Simulation summary

Formula; Space group; Functional; Result
Sc₄Ni₃Pt₂; No. 12; r²SCAN; "states at the Fermi level per eV per atom of its element (Sc 3d) 0.55; states at the Fermi level per eV per atom of its element (Ni 3d) 0.45; states at the Fermi level per eV per atom of its element (Pt 5d) 0.25"
Cu₈O₈(NO₃); No. 42; r²SCAN; "states at the Fermi level per eV per atom of its element (Cu 3d) 0.12; states at the Fermi level per eV per atom of its element (N 2p) 0.001; states at the Fermi level per eV per atom of its element (O 2p) 0.14"
Sr₃Ga₃Si₂; No. 63; r²SCAN; "states at the Fermi level per eV per atom of its element (Sr 4d) 0.41; states at the Fermi level per eV per atom of its element (Ga 4s) 0.032; states at the Fermi level per eV per atom of its element (Ga 4p) 0.30; states at the Fermi level per eV per atom of its element (Si 3p) 0.13"
MoZnSn₄; No. 140; r²SCAN; "states at the Fermi level per eV per atom of its element (Mo 4d) 1.67; states at the Fermi level per eV per atom of its element (Zn 3d) 0.020; states at the Fermi level per eV per atom of its element (Sn 5s) 0.047; states at the Fermi level per eV per atom of its element (Sn 5p) 0.38"
Ni₂RuRh; No. 8; r²SCAN; "states at the Fermi level per eV per atom of its element (Ni 3d) 0.97; states at the Fermi level per eV per atom of its element (Ru 4d) 1.08; states at the Fermi level per eV per atom of its element (Rh 4d) 0.84"
CrNi₅As; No. 123; r²SCAN; "states at the Fermi level per eV per atom of its element (Cr 3d) 2.41; states at the Fermi level per eV per atom of its element (Ni 3d) 0.75; states at the Fermi level per eV per atom of its element (As 4s) 0.047; states at the Fermi level per eV per atom of its element (As 4p) 0.22"
Y₂Zn₁₆Si; No. 160; r²SCAN; "states at the Fermi level per eV per atom of its element (Y 4d) 0.57; states at the Fermi level per eV per atom of its element (Zn 3d) 0.006; states at the Fermi level per eV per atom of its element (Si 3p) 0.16"
MgPd₆Zn; No. 123; r²SCAN; "states at the Fermi level per eV per atom of its element (Pd 4d) 1.09; states at the Fermi level per eV per atom of its element (Zn 3d) 0.012"